Computed values

monoclinic Fe3O4 (C2/m) | r²SCAN+U | calculated bandgap: 0.33 eV
rhombohedral HoAl3(BO3)4 (R32) | HSE06 (remark: 4f levels left out) | calculated bandgap: 7.55 eV